GGA-PBE predicts that Re₃As₇ (Im3̄m, No. 229) has a volume of the unit cell of 693.2 Å³ and a number of formula units Z of 4.